{"compound": "SrCoO3", "space_group": "Pna21", "method": "r²SCAN+U", "normalized volume derivative of the magnetic moment, (V/M)(dM/dV)": 0.65, "bulk modulus (K) [GPa]": 89.1}
{"compound": "Zr3FeSi3", "space_group": "C2/m", "method": "r²SCAN", "normalized volume derivative of the magnetic moment, (V/M)(dM/dV)": 2.25, "bulk modulus (K) [GPa]": 147}
{"compound": "rutile molybdenum dioxide", "space_group": "P42/mnm", "method": "r²SCAN+U", "normalized volume derivative of the magnetic moment, (V/M)(dM/dV)": 0.55, "bulk modulus (K) [GPa]": 242}
{"compound": "Y3Co2Ga4", "space_group": "C2/m", "method": "r²SCAN", "normalized volume derivative of the magnetic moment, (V/M)(dM/dV)": 1.10, "bulk modulus (K) [GPa]": 82.5}